Simulation summary

r²SCAN+rVV10 gives C13H13ClN2O3 (space group P21, #4) a mean Bader basin volume (C) of 9.6 Å³, a mean Bader basin volume (H) of 5.4 Å³, a mean Bader basin volume (O) of 17.0 Å³, a mean Bader basin volume (N) of 15.8 Å³ and a mean Bader basin volume (Cl) of 30.3 Å³.
r²SCAN+rVV10 predicts that Ac2Se4Sr (space group I-42d, #122) has a mean Bader basin volume (Sr) of 19.0 Å³, a mean Bader basin volume (Ac) of 24.8 Å³ and a mean Bader basin volume (Se) of 33.7 Å³.
r²SCAN+U predicts that Co3La4O12Ru (space group P-1, #2) has a mean Bader basin volume (La) of 17.4 Å³, a mean Bader basin volume (Co) of 8.1 Å³, a mean Bader basin volume (Ru) of 9.5 Å³ and a mean Bader basin volume (O) of 11.6 Å³.
r²SCAN predicts that Ca2O6TaY (space group P21/c, #14) has a mean Bader basin volume (Ca) of 11.9 Å³, a mean Bader basin volume (Y) of 12.1 Å³, a mean Bader basin volume (Ta) of 8.9 Å³ and a mean Bader basin volume (O) of 14.3 Å³.
r²SCAN+rVV10 gives CrPt2S6 (space group C2/m, #12) a mean Bader basin volume (Pt) of 15.5 Å³, a mean Bader basin volume (Cr) of 9.4 Å³ and a mean Bader basin volume (S) of 21.6 Å³.
r²SCAN gives As4Co4Hf2Zr (space group Pm, #6) a mean Bader basin volume (Hf) of 13.5 Å³, a mean Bader basin volume (Zr) of 13.4 Å³, a mean Bader basin volume (Co) of 13.0 Å³ and a mean Bader basin volume (As) of 20.1 Å³.
r²SCAN gives AcGaO6W (space group P312, #149) a mean Bader basin volume (Ga) of 6.9 Å³, a mean Bader basin volume (Ac) of 22.5 Å³, a mean Bader basin volume (W) of 8.6 Å³ and a mean Bader basin volume (O) of 14.4 Å³.
r²SCAN+U gives Cr3O24P6V (space group P1, #1) a mean Bader basin volume (Cr) of 6.5 Å³, a mean Bader basin volume (V) of 6.0 Å³, a mean Bader basin volume (P) of 2.8 Å³ and a mean Bader basin volume (O) of 15.1 Å³.
r²SCAN+rVV10 gives AgF5Te (space group Pnma, #62) a mean Bader basin volume (Ag) of 17.9 Å³, a mean Bader basin volume (Te) of 15.1 Å³ and a mean Bader basin volume (F) of 13.2 Å³.
r²SCAN+rVV10 predicts that C32H32N6O2 (space group P-1, #2) has a mean Bader basin volume (C) of 10.0 Å³, a mean Bader basin volume (H) of 6.6 Å³, a mean Bader basin volume (O) of 16.4 Å³ and a mean Bader basin volume (N) of 13.8 Å³.
r²SCAN+rVV10 predicts that C4H18B2P2 (space group P21/c) has a mean Bader basin volume (C) of 12.9 Å³, a mean Bader basin volume (H) of 8.4 Å³, a mean Bader basin volume (B) of 4.0 Å³ and a mean Bader basin volume (P) of 12.8 Å³.
r²SCAN+rVV10 predicts that BiBrCdSe2 (space group C2/m, #12) has a mean Bader basin volume (Bi) of 24.8 Å³, a mean Bader basin volume (Cd) of 17.6 Å³, a mean Bader basin volume (Se) of 29.6 Å³ and a mean Bader basin volume (Br) of 34.5 Å³.
r²SCAN+rVV10 gives chromium thiophosphate (space group C2/m, #12) a mean Bader basin volume (Cr) of 9.1 Å³, a mean Bader basin volume (P) of 9.9 Å³ and a mean Bader basin volume (S) of 22.6 Å³.
r²SCAN+U gives copper(II) tantalate (space group Imm2, #44) a mean Bader basin volume (Cu) of 9.6 Å³, a mean Bader basin volume (Ta) of 9.1 Å³ and a mean Bader basin volume (O) of 13.4 Å³.
r²SCAN gives olivine-type Mn2Se4Si a mean Bader basin volume (Mn) of 12.8 Å³, a mean Bader basin volume (Si) of 8.6 Å³ and a mean Bader basin volume (Se) of 31.6 Å³.
r²SCAN+rVV10 predicts that Al2GaTe3 (space group C2/m, #12) has a mean Bader basin volume (Ga) of 19.8 Å³, a mean Bader basin volume (Al) of 10.8 Å³ and a mean Bader basin volume (Te) of 46.8 Å³.
r²SCAN gives Be2EuP2 (space group P-3m1, #164) a mean Bader basin volume (Eu) of 18.8 Å³, a mean Bader basin volume (Be) of 2.5 Å³ and a mean Bader basin volume (P) of 29.7 Å³.
r²SCAN gives Cu2Si2Sm (space group I4/mmm, #139) a mean Bader basin volume (Sm) of 17.6 Å³, a mean Bader basin volume (Cu) of 13.9 Å³ and a mean Bader basin volume (Si) of 17.2 Å³.
r²SCAN+U predicts that CaNpO6Ti (space group P-31c, #163) has a mean Bader basin volume (Ca) of 12.5 Å³, a mean Bader basin volume (Np) of 14.2 Å³, a mean Bader basin volume (Ti) of 6.9 Å³ and a mean Bader basin volume (O) of 14.8 Å³.
r²SCAN+rVV10 gives AgAlMg2Te4 (space group I-42m, #121) a mean Bader basin volume (Ag) of 25.8 Å³, a mean Bader basin volume (Mg) of 7.6 Å³, a mean Bader basin volume (Al) of 8.3 Å³ and a mean Bader basin volume (Te) of 51.3 Å³.
r²SCAN gives AlIrO6Sr2 (space group Fm-3m, #225) a mean Bader basin volume (Sr) of 15.0 Å³, a mean Bader basin volume (Al) of 3.1 Å³, a mean Bader basin volume (Ir) of 10.8 Å³ and a mean Bader basin volume (O) of 11.8 Å³.
r²SCAN predicts that BiGaMgS4 (space group Imma, #74) has a mean Bader basin volume (Bi) of 20.7 Å³, a mean Bader basin volume (Mg) of 5.9 Å³, a mean Bader basin volume (Ga) of 13.5 Å³ and a mean Bader basin volume (S) of 29.1 Å³.
r²SCAN predicts that Ta4WMn5 (space group P4/mmm) has a mean Bader basin volume (Ta) of 14.3 Å³, a mean Bader basin volume (W) of 16.0 Å³ and a mean Bader basin volume (Mn) of 13.2 Å³.
r²SCAN+rVV10 predicts that N2NiSe2 (space group C2/m, #12) has a mean Bader basin volume (Ni) of 10.2 Å³, a mean Bader basin volume (N) of 17.8 Å³ and a mean Bader basin volume (Se) of 26.9 Å³.